| compound | space group | method | magnetic moment [μB per formula unit] |
|---|---|---|---|
| ytterbium hexaboride | Pm-3m, No. 221 | revTPSS | 0.00 |
| RhAs3 | Im-3 | r²SCAN | 0.00 |
| FeCo3B4 | Pmm2, No. 25 | TM | 0.48 |
| Rb2WO2F4 | P21/m, No. 11 | r²SCAN | 0.00 |
| elpasolite K2NaScF6 | - | HSE06+D3 | 0.00 |
| Ta7Ni18Pd3 | Pmmn | r²SCAN | 0.00 |
| Pd3Ge2 | Cmcm | r²SCAN+rVV10 | 0.00 |
| Ca2BiI | R-3m, No. 166 | r²SCAN | 0.00 |
| potassium nickel(IV) periodate | P312, No. 149 | r²SCAN+U | 0.00 |
| Rb5Li4CuMg2Zn3TeS9 | Imm2 | r²SCAN+rVV10 | 0.00 |
| Na14Bi5 | I-4 | r²SCAN | 0.00 |
| TlLaSiS4 | P21 | r²SCAN | 0.00 |